First-principles data

Q: What does r2SCAN give for calcium metatantalate [P4₂/mnm, no. 136]?
A: The rms displacement along one axis at 0 K (Ca) is 0.047 Å, the rms displacement along one axis at 0 K (Ta) is 0.029 Å and the rms displacement along one axis at 0 K (O) is 0.056 Å.

Task: estimate the r2SCAN result for LaScSi [I4/mmm].
Answer: rms displacement along one axis at 0 K (La) 0.037 Å, rms displacement along one axis at 0 K (Sc) 0.051 Å and rms displacement along one axis at 0 K (Si) 0.054 Å

Q: What does r2SCAN give for LaFeSi₂ [Cmcm, no. 63]?
A: The rms displacement along one axis at 0 K (La) is 0.033 Å, the rms displacement along one axis at 0 K (Fe) is 0.043 Å and the rms displacement along one axis at 0 K (Si) is 0.051 Å.

Task: estimate the r²SCAN+rVV10 result for TlLuSe₂ [R3̄m, no. 166].
Answer: rms displacement along one axis at 0 K (Tl) 0.045 Å, rms displacement along one axis at 0 K (Lu) 0.035 Å and rms displacement along one axis at 0 K (Se) 0.043 Å

Q: What does r²SCAN+rVV10 give for K₈TiAs₄ [Fd3̄m, no. 227]?
A: The rms displacement along one axis at 0 K (K) is 0.067 Å, the rms displacement along one axis at 0 K (Ti) is 0.046 Å and the rms displacement along one axis at 0 K (As) is 0.048 Å.

Q: What does r2SCAN give for BiMgVO5 [P21/c]?
A: The rms displacement along one axis at 0 K (Bi) is 0.031 Å, the rms displacement along one axis at 0 K (Mg) is 0.051 Å, the rms displacement along one axis at 0 K (V) is 0.038 Å and the rms displacement along one axis at 0 K (O) is 0.061 Å.

Task: estimate the r2SCAN result for SrZrSi2O7 [P21/c].
Answer: rms displacement along one axis at 0 K (Sr) 0.043 Å, rms displacement along one axis at 0 K (Zr) 0.033 Å, rms displacement along one axis at 0 K (Si) 0.041 Å and rms displacement along one axis at 0 K (O) 0.058 Å

Q: What does r2SCAN give for monoclinic yttrium oxytungstate?
A: The rms displacement along one axis at 0 K (Y) is 0.035 Å, the rms displacement along one axis at 0 K (W) is 0.026 Å and the rms displacement along one axis at 0 K (O) is 0.054 Å.

Q: What does r2SCAN give for BaCaGe [P4/nmm]?
A: The rms displacement along one axis at 0 K (Ba) is 0.048 Å, the rms displacement along one axis at 0 K (Ca) is 0.054 Å and the rms displacement along one axis at 0 K (Ge) is 0.048 Å.

Task: estimate the r2SCAN result for ScPd [Pm-3m].
Answer: rms displacement along one axis at 0 K (Sc) 0.048 Å and rms displacement along one axis at 0 K (Pd) 0.047 Å

Q: What does r²SCAN+U give for ordered Mg₀.₇₅Zn₀.₂₅V₂O₄ [C2, no. 5]?
A: The rms displacement along one axis at 0 K (Mg) is 0.048 Å, the rms displacement along one axis at 0 K (Zn) is 0.040 Å, the rms displacement along one axis at 0 K (V) is 0.038 Å and the rms displacement along one axis at 0 K (O) is 0.052 Å.

Q: What does r2SCAN give for Sr₄PtO₆ [R3̄c, no. 167]?
A: The rms displacement along one axis at 0 K (Sr) is 0.039 Å, the rms displacement along one axis at 0 K (Pt) is 0.026 Å and the rms displacement along one axis at 0 K (O) is 0.057 Å.